Computed values

PET-OMAD-S (machine-learned potential) predicts that BaMgPd2In2 [P-3m1] has a conventional cell volume of 144.6 Å³ and a number of formula units Z of 1.
DFT-r2SCAN predicts that YTa2N2 [P-3m1] has a conventional cell volume of 67.65 Å³ and a number of atoms in the cell of 5.
PET-OMat-S (machine-learned potential) gives TaNb4C5 [C2/m] a conventional cell volume of 227.8 Å³ and a number of formula units Z of 2.
GFN1-xTB (tight binding) gives WMoSSe3 [P3m1] a conventional cell volume of 112.4 Å³ and a number of formula units Z of 1.
MACE-MPA-0 (machine-learned potential) predicts that ThSbTe [P4/nmm] has a conventional cell volume (6 atoms) of 179.8 Å³.
optB88-vdW gives GeCSi6 [Pm] a conventional cell volume (Z = 1) of 144.0 Å³.
DFT-r2SCAN gives Au2CuAl [P4/mmm] a conventional cell volume of 60.76 Å³ and a number of atoms in the cell of 4.
DFT-PBEsol gives CaMgOS [R3m] a conventional cell volume (hexagonal axes) of 185.7 Å³ and a number of atoms in the cell of 12.
DFT-PBEsol gives hcp Y [P63/mmc] a conventional cell volume (2 atoms) of 62.41 Å³.
DFT-r2SCAN gives Sc2SbBi [P63/mmc] a conventional cell volume of 212.1 Å³ and a number of formula units Z of 2.
DFT-r2SCAN gives La4Ni3O10 [Cmce] a conventional cell volume (Z = 4) of 828.2 Å³ and a volume per atom of 12.18 Å³.
DFT-r2SCAN predicts that LiMnOs3 [C2/m] has a conventional cell volume (40 atoms) of 585.2 Å³.
DFT-r2SCAN predicts that Zr3CoZn [Cmmm] has a conventional cell volume of 373.6 Å³ and a number of atoms in the cell of 20.
DFT-r2SCAN gives Ba2TaN3 [C2/c] a conventional cell volume (Z = 8) of 973.1 Å³.
DFT-r2SCAN predicts that Eu2ZnO2BrCl [I4mm] has a conventional cell volume of 261.5 Å³ and a number of atoms in the cell of 14.
r2SCAN+U gives VSiF6 [Fm-3m] a conventional cell volume of 427.2 Å³ and a number of atoms in the cell of 32.